Computed values

We ran r2SCAN on Zr₆IrZn₅ (space group Cmmm) and found that its R at λ = 450 nm is 52 %, its R at λ = 550 nm is 57 %, its R at λ = 633 nm is 56 % and its R at λ = 650 nm is 56 %. We ran HSE06 on CaFeOS (space group P2₁) (+1.2% (100) biaxial strain) and found that its unit-cell edge length a is 3.744 angstrom, its lattice parameter b is 5.834 angstrom, its unit-cell edge length c is 6.921 angstrom, its theoretical density is 3.293 g/cc, its mean nearest-neighbor separation is 2.151 angstrom and its shortest Ca nearest-neighbour distance is 2.311 angstrom. We ran r2SCAN on EuFeOSe (space group Cmc2₁) and found that its magnetic moment per atom is 0.00 μB per atom. When RbAgBrCl (space group Cmcm) is calculated with r²SCAN+rVV10, the nearest-neighbour Ag–Cl distance is 2.57 angstrom, the nearest-neighbour Ag–Br distance is 2.81 angstrom and the nearest-neighbour Rb–Cl distance is 3.38 angstrom. When SrGa₂Te₄ (space group Cccm) is calculated with r²SCAN+rVV10, the ΔE_hull is 0.0 meV per atom, the cohesive energy (E_coh) is 3.45 eV atom⁻¹, the theoretical density is 5.33 g/cc and the formation energy with SOC is -0.869 eV atom⁻¹. When C15H12S8 (space group P21/c) is calculated with r²SCAN+rVV10, the n(C 2p) per atom summed over filled states is 3.2, the n(H 1s) per atom summed over filled states is 0.6, the DOS-weighted average of E − E_VBM over occupied H 1s states is -5.75 eV, the n(S 3p) per atom summed over filled states is 4.0 and the DOS-weighted average of E − E_VBM over occupied S 3p states is -4.29 eV. When TiNb3 (space group P4/mmm) is calculated with r2SCAN, the lightness (L*) is 77, the CIELAB a* is 4, the CIELAB b* is -1 and the colour coordinate C* (CIELAB) is 4. When In substituting for Cd in barium cadmium tantalate (space group P3̄m1) is calculated with r²SCAN with HSE06 band edges, the number of unpaired spins in charge state +1 is 0.00 and the number of unpaired spins in charge state 0 is 1. When Mg₂Rh₄GaSi (space group P4/mmm) is calculated with r2SCAN (remark: metallic, and in good metals electrons carry most of the heat), the electronic thermal conductivity LσT at 300 K (Wiedemann–Franz) is 190 W/(m·K), the bulk-to-shear modulus ratio is 1.91, the longitudinal wave velocity is 6.08 km s⁻¹, the transverse sound velocity is 3.38 km s⁻¹, the mean sound speed is 3.76 km s⁻¹, the θ_Debye is 470 K and the κph,min is 1.3 W/(m·K). When Mg₁₀FeO₁₁ (space group P1̄) is calculated with r²SCAN+U, the m*_DOS (electrons) is 6.3 m_0, the CB effective density of states at 300 K is 4e+20 cm^-3, the gap to the next-higher conduction band in the same spin channel is 0.00 eV, the exchange splitting between the conduction band minima of the two spin channels is 0.10 eV, the hole effective mass is 17 m_0 and the density-of-states mass md* for holes is 9.4 m_0. We ran HSE06 on In₂Al₂PSbAs₂ (space group Pm) and found that its atomic volume is 26.3 Å³ per atom. When InCu2Bi (space group Pmmn) is calculated with r2SCAN, the formation enthalpy is 0.06 eV atom⁻¹. We ran r²SCAN + spin-orbit coupling on K₂P₂S₆ (space group Immm) and found that its thermoelectric power of the undoped crystal at 900 K with density-of-states scattering is -274 μV/K. When CsNaPaCl₆ (space group P3̄1c) is calculated with r²SCAN+rVV10, the absolute value of the nuclear quadrupole coupling constant of sodium is 0.139 MHz, the position of the highest-frequency peak in the sodium NQR spectrum is 0.069 MHz, the electric field gradient Vzz at Cl is 2.95 ×10²¹ V/m², the Cl quadrupolar asymmetry parameter ηQ is 0.44, the absolute value of the nuclear quadrupole coupling constant of chlorine is 5.82 MHz and the position of the highest-frequency peak in the chlorine NQR spectrum is 3.00 MHz. We ran r2SCAN on W₂TeSe₃ (space group P3m1) and found that its ordinary index of refraction no (E ⊥ c) is 3.937 and its refractive index nc (E ∥ c) is 2.606. We ran r2SCAN on ruthenium(VI) oxide (space group P6₃22) and found that its superconducting Tc for a Coulomb pseudopotential of 0.10 is 0.00 K and its superconducting Tc for a Coulomb pseudopotential of 0.16 is 0.00 K. When RbSr₄(BO₃)₃ (space group Ama2) is calculated with r2SCAN, the bulk-to-shear modulus ratio is 1.87, the longitudinal wave velocity is 5.73 km s⁻¹, the transverse sound velocity is 3.20 km s⁻¹, the mean sound speed is 3.56 km s⁻¹, the θ_Debye is 445 K and the κph,min is 1.2 W/(m·K). When P63/mmc Cr2AlC(10-10) on F-43m AlAs(110) is calculated with r²SCAN+rVV10 (remark: this method failed a lab check: work of separation), the work of separation is 1.01 J m⁻². We ran r2SCAN on SrMgB₂O₅ (space group P2₁/c) and found that its frequency of the most intense IR-active phonon is 1151 1/cm, its intensity of the strongest infrared line is 1352 km/mol, its combined IR intensity of all vibrational modes is 6541 km/mol and its ωLO,max is 1484 1/cm. We ran r2SCAN on amorphous Zn52Si30Ga12Al6 oxide (remark: a learned potential made the glass) and found that its εs is 8.84. We ran PBEsol on Hg₂Zn₅STe₆ (space group R3m) and found that its lowest zone-center optical phonon frequency (negative if imaginary) is 16.48 1/cm. We ran r2SCAN on CaMgSn₂ (space group P4/mmm) and found that its bulk modulus is 46 GPa. We ran r2SCAN on VSn (space group P6/mmm) and found that its bulk modulus is 86 GPa. When a sheet of gallium monotelluride (space group R3̄m) (N = 2 layers) is calculated with rVV10, the surface ionization potential (IP) is 5.00 eV. When GaTe (C2/m) is measured, the surface ionisation energy is 4.95 eV.